DFT results

EuAmZrVO6 (space group Cm); r²SCAN+U; E above hull: 18 meV/atom; DOS at EF: 0.84 per eV per atom; bare electronic specific heat coefficient γ: 19.7 mJ/(mol K²); theoretical density: 8.25 g/cc; heat of formation with spin-orbit effects included: -3.302 eV atom⁻¹
Nb2Ni2Au (space group No. 127); r2SCAN; E above hull: 52 meV/atom; crystal binding energy relative to isolated atoms: 5.31 eV atom⁻¹; DOS at EF: 0.78 per eV per atom; bare electronic specific heat coefficient γ: 9.25 mJ/(mol K²); theoretical density: 11.23 g/cc; heat of formation with spin-orbit effects included: -0.205 eV atom⁻¹
LaCu2Sb2O4Te2 (space group No. 139); r²SCAN+rVV10; E above hull: 46 meV/atom; crystal binding energy relative to isolated atoms: 4.58 eV atom⁻¹; DOS at EF: 0.18 per eV per atom; bare electronic specific heat coefficient γ: 4.6 mJ/(mol K²); theoretical density: 6.91 g/cc; heat of formation with spin-orbit effects included: -1.439 eV atom⁻¹
Sr8Bi5Sb (space group I-4); r²SCAN+rVV10; E above hull: 23 meV/atom; crystal binding energy relative to isolated atoms: 3.34 eV atom⁻¹; DOS at EF: 0.79 per eV per atom; bare electronic specific heat coefficient γ: 26.2 mJ/(mol K²); theoretical density: 6.06 g/cc; heat of formation with spin-orbit effects included: -1.136 eV atom⁻¹
YNi2As2 (space group No. 129); r2SCAN; E above hull: 47 meV/atom; crystal binding energy relative to isolated atoms: 4.68 eV atom⁻¹; DOS at EF: 0.33 per eV per atom; bare electronic specific heat coefficient γ: 3.95 mJ/(mol K²); theoretical density: 7.44 g/cc
HfZnGa6 (space group P4/mmm); r2SCAN; E above hull: 116 meV/atom; crystal binding energy relative to isolated atoms: 3.20 eV atom⁻¹; DOS at EF: 0.36 per eV per atom; bare electronic specific heat coefficient γ: 6.88 mJ/(mol K²); theoretical density: 8.21 g/cc; heat of formation with spin-orbit effects included: -0.094 eV atom⁻¹
TiNb2Mo (space group P4/mmm); r2SCAN; E above hull: 42 meV/atom; crystal binding energy relative to isolated atoms: 5.83 eV atom⁻¹; DOS at EF: 1.21 per eV per atom; bare electronic specific heat coefficient γ: 11.36 mJ/(mol K²); theoretical density: 7.99 g/cc
Ni3P (space group No. 62); r2SCAN; E above hull: 20 meV/atom; crystal binding energy relative to isolated atoms: 4.75 eV atom⁻¹; DOS at EF: 0.56 per eV per atom; bare electronic specific heat coefficient γ: 5.28 mJ/(mol K²); theoretical density: 7.93 g/cc [experiment: Ni3P (Fe3P type, I-4): density = 7.7 g/cm³ (298 K); Ni3P (I-4): Sommerfeld coefficient = 5.76 mJ/(mol K²) (single crystal)]
CrO(SO4) (space group No. 62); r²SCAN+U; E above hull: 63 meV/atom; DOS at EF: 0.07 per eV per atom; bare electronic specific heat coefficient γ: 1.19 mJ/(mol K²); theoretical density: 3.48 g/cc
Sr2CaGa (space group No. 82); r2SCAN; E above hull: 51 meV/atom; crystal binding energy relative to isolated atoms: 2.36 eV atom⁻¹; DOS at EF: 0.51 per eV per atom; bare electronic specific heat coefficient γ: 4.80 mJ/(mol K²); theoretical density: 3.09 g/cc
MgCu4 (space group No. 87); r2SCAN; E above hull: 53 meV/atom; crystal binding energy relative to isolated atoms: 3.48 eV atom⁻¹; DOS at EF: 0.29 per eV per atom; bare electronic specific heat coefficient γ: 3.40 mJ/(mol K²); theoretical density: 7.33 g/cc
La3ZnO (space group No. 221); r²SCAN+rVV10; E above hull: 29 meV/atom; crystal binding energy relative to isolated atoms: 4.81 eV atom⁻¹; DOS at EF: 0.64 per eV per atom; bare electronic specific heat coefficient γ: 7.50 mJ/(mol K²); theoretical density: 6.64 g/cc
V2CoNi9 (space group No. 123); r2SCAN; E above hull: 40 meV/atom; crystal binding energy relative to isolated atoms: 4.78 eV atom⁻¹; DOS at EF: 0.41 per eV per atom; bare electronic specific heat coefficient γ: 11.5 mJ/(mol K²); theoretical density: 8.82 g/cc
HfTiMnRh (space group No. 216); r2SCAN; E above hull: 90 meV/atom; crystal binding energy relative to isolated atoms: 5.41 eV atom⁻¹; DOS at EF: 0.24 per eV per atom; bare electronic specific heat coefficient γ: 2.28 mJ/(mol K²); theoretical density: 10.54 g/cc; heat of formation with spin-orbit effects included: -0.483 eV atom⁻¹
Hf3Zr3Pt4 (space group No. 6); r2SCAN; E above hull: 101 meV/atom; crystal binding energy relative to isolated atoms: 6.78 eV atom⁻¹; DOS at EF: 0.93 per eV per atom; bare electronic specific heat coefficient γ: 21.9 mJ/(mol K²); theoretical density: 13.21 g/cc; heat of formation with spin-orbit effects included: -0.894 eV atom⁻¹
Hf2NbGa2 (space group No. 127); r2SCAN; E above hull: 57 meV/atom; crystal binding energy relative to isolated atoms: 5.46 eV atom⁻¹; DOS at EF: 0.70 per eV per atom; bare electronic specific heat coefficient γ: 8.20 mJ/(mol K²); theoretical density: 10.67 g/cc; heat of formation with spin-orbit effects included: -0.494 eV atom⁻¹
Ca5AuSi2 (space group I4/mcm); r2SCAN; E above hull: 31 meV/atom; crystal binding energy relative to isolated atoms: 3.49 eV atom⁻¹; DOS at EF: 0.50 per eV per atom; bare electronic specific heat coefficient γ: 9.36 mJ/(mol K²); theoretical density: 3.45 g/cc; heat of formation with spin-orbit effects included: -0.595 eV atom⁻¹
Y2Sc3Ga4 (space group No. 14); r2SCAN; E above hull: 0.0 meV/atom; crystal binding energy relative to isolated atoms: 4.24 eV atom⁻¹; DOS at EF: 0.53 per eV per atom; bare electronic specific heat coefficient γ: 11.25 mJ/(mol K²); theoretical density: 4.98 g/cc
Sc4PdGa12 (space group Im-3m); r2SCAN; E above hull: 3 meV/atom; crystal binding energy relative to isolated atoms: 3.75 eV atom⁻¹; DOS at EF: 0.21 per eV per atom; bare electronic specific heat coefficient γ: 8.3 mJ/(mol K²); theoretical density: 6.45 g/cc
Ta6Mo5Zn (space group Immm); r2SCAN; E above hull: 44 meV/atom; crystal binding energy relative to isolated atoms: 6.59 eV atom⁻¹; DOS at EF: 0.63 per eV per atom; bare electronic specific heat coefficient γ: 18.0 mJ/(mol K²); theoretical density: 13.62 g/cc; heat of formation with spin-orbit effects included: -0.154 eV atom⁻¹
Sc2Rh5B4 (space group No. 69); r2SCAN; E above hull: 47 meV/atom; crystal binding energy relative to isolated atoms: 6.16 eV atom⁻¹; DOS at EF: 0.33 per eV per atom; bare electronic specific heat coefficient γ: 8.6 mJ/(mol K²); theoretical density: 7.65 g/cc
Sr2Pd3CuSi2 (space group No. 156); r2SCAN; E above hull: 61 meV/atom; crystal binding energy relative to isolated atoms: 4.28 eV atom⁻¹; DOS at EF: 0.46 per eV per atom; bare electronic specific heat coefficient γ: 8.56 mJ/(mol K²); theoretical density: 6.12 g/cc
Pd3Ag5Au2 (space group No. 2); r2SCAN; E above hull: 9 meV/atom; crystal binding energy relative to isolated atoms: 3.45 eV atom⁻¹; DOS at EF: 0.29 per eV per atom; bare electronic specific heat coefficient γ: 6.7 mJ/(mol K²); theoretical density: 12.59 g/cc; heat of formation with spin-orbit effects included: -0.101 eV atom⁻¹
SmIrIn (space group No. 189); r2SCAN (remark: 4f levels left out); E above hull: 0.0 meV/atom; DOS at EF: 0.70 per eV per atom; bare electronic specific heat coefficient γ: 4.95 mJ/(mol K²); theoretical density: 11.56 g/cc; heat of formation with spin-orbit effects included: -0.797 eV atom⁻¹
Sr2Pd4GaSn3 (space group P-4m2); r2SCAN; E above hull: 26 meV/atom; crystal binding energy relative to isolated atoms: 4.00 eV atom⁻¹; DOS at EF: 0.51 per eV per atom; bare electronic specific heat coefficient γ: 12.0 mJ/(mol K²); theoretical density: 7.57 g/cc; heat of formation with spin-orbit effects included: -0.731 eV atom⁻¹
Au2Zn5 (space group No. 15); r2SCAN; E above hull: 26 meV/atom; crystal binding energy relative to isolated atoms: 2.19 eV atom⁻¹; DOS at EF: 0.29 per eV per atom; bare electronic specific heat coefficient γ: 4.83 mJ/(mol K²); theoretical density: 10.55 g/cc; heat of formation with spin-orbit effects included: -0.175 eV atom⁻¹
Y2Fe2Ga2C (space group C2/m); r2SCAN; E above hull: 21 meV/atom; crystal binding energy relative to isolated atoms: 4.87 eV atom⁻¹; DOS at EF: 0.56 per eV per atom; bare electronic specific heat coefficient γ: 9.24 mJ/(mol K²); theoretical density: 6.21 g/cc
Ti2Co5GaB2 (space group No. 127); r2SCAN; E above hull: 51 meV/atom; crystal binding energy relative to isolated atoms: 5.31 eV atom⁻¹; DOS at EF: 0.40 per eV per atom; bare electronic specific heat coefficient γ: 9.5 mJ/(mol K²); theoretical density: 7.66 g/cc
Ca3Cu2Zn7 (space group No. 166); r2SCAN; E above hull: 31 meV/atom; crystal binding energy relative to isolated atoms: 2.28 eV atom⁻¹; DOS at EF: 0.47 per eV per atom; bare electronic specific heat coefficient γ: 13.3 mJ/(mol K²); theoretical density: 5.49 g/cc
Nd4Bi3 (space group No. 220); r²SCAN+rVV10; E above hull: 26 meV/atom; DOS at EF: 0.80 per eV per atom; bare electronic specific heat coefficient γ: 13.16 mJ/(mol K²); theoretical density: 8.93 g/cc; net magnetic moment excluding 4f moments: 2.42 μB per formula unit; heat of formation with spin-orbit effects included: -1.024 eV atom⁻¹
Ir3Zn5 (space group No. 139); r2SCAN; E above hull: 65 meV/atom; crystal binding energy relative to isolated atoms: 3.81 eV atom⁻¹; DOS at EF: 0.25 per eV per atom; bare electronic specific heat coefficient γ: 4.72 mJ/(mol K²); theoretical density: 13.83 g/cc; heat of formation with spin-orbit effects included: -0.200 eV atom⁻¹
Sc2Pd4CuSn (space group No. 166); r2SCAN; E above hull: 54 meV/atom; crystal binding energy relative to isolated atoms: 4.70 eV atom⁻¹; DOS at EF: 0.42 per eV per atom; bare electronic specific heat coefficient γ: 7.84 mJ/(mol K²); theoretical density: 8.83 g/cc; heat of formation with spin-orbit effects included: -0.749 eV atom⁻¹